GaAl2AsN4 [I-42m]
functional: PET-OMat-S (machine-learned potential)
elastic stiffness constant C11: 200.9 GPa
elastic stiffness constant C12: 120.4 GPa
elastic stiffness constant C13: 125.2 GPa
elastic stiffness constant C33: 207.1 GPa
elastic stiffness constant C44: -619.0 GPa

NaO3Br [R3m]
functional: SevenNet-0 (machine-learned potential)
remark: doubtful: the cell is unstable against strain in DFT
elastic stiffness constant C11: 22.06 GPa
elastic stiffness constant C12: 26.17 GPa
elastic stiffness constant C13: 6.23 GPa
elastic stiffness constant C33: 27.61 GPa
elastic stiffness constant C44: -6.02 GPa

BiAuOSe [R3m, no. 160]
functional: MACE-MPA-0 (machine-learned potential)
elastic stiffness constant C11: 76.61 GPa
elastic stiffness constant C12: 83.50 GPa
elastic stiffness constant C13: 23.04 GPa
elastic stiffness constant C33: 27.10 GPa
elastic stiffness constant C44: 2.03 GPa